Computed values

r2SCAN+rVV10 predicts that the barium lanthanum indium sulfide Ba3LaInS6 [No. 167] (calculated at 300 K) has a median mean free path of heat-carrying phonons of 34 nm, a median speed of heat-carrying phonons of 2.3 km/s and a median relaxation time of heat-carrying phonons of 13 ps. r²SCAN predicts that Na2WO4 [Fd-3m] (at 600 K) has a median mean free path of heat-carrying phonons of 4.6 nm, a median speed of heat-carrying phonons of 2.2 km/s and a median relaxation time of heat-carrying phonons of 2.0 ps. r²SCAN gives SrSi(BO3)2 [No. 148] (calculated at 600 K) a median mean free path of heat-carrying phonons of 8.6 nm, a median speed of heat-carrying phonons of 4.0 km/s and a median relaxation time of heat-carrying phonons of 2.7 ps. r²SCAN gives InGa2CrS6 [C2/c] (at 300 K) a median mean free path of heat-carrying phonons of 120 nm, a median speed of heat-carrying phonons of 3.0 km/s and a median relaxation time of heat-carrying phonons of 33 ps.